AuAl$_2$Te$_4$ [No. 164]
functional: RPBE
remark: on (0001)
DFT-RPBE potential of zero charge (pzc): -0.94 V
electrochemical double layer capacitance per unit area at the RPBE level: 9.5 μF/cm²